DFT results

Crystal; Space group; Theory; Remark; Formation energy [eV per atom]
Mg2ZrRu4Ge; P4/mmm; MACE-MPA-0 (machine-learned potential); -; -0.27
MgAu2Sn; Pm, No. 6; optB86b-vdW; doubtful: it includes the strain energy of another functional's geometry; -0.36
Ba3Gd2P4S16; Pbcn, No. 60; revPBE+D3; -; -1.27
Re2Sb4O13; P-1, No. 2; r²SCAN+rVV10; -; -1.59